Simulation summary

GaZnAu2Sr [F222]
functional: PET-OMat-S (machine-learned potential)
unit cell volume (20 atoms): 445.7 Å³

ScLuB2O6 [R-3]
functional: MACE-MPA-0 (machine-learned potential)
unit cell volume (hexagonal axes): 323.4 Å³
number of atoms in the cell: 30
volume per atom: 10.78 Å³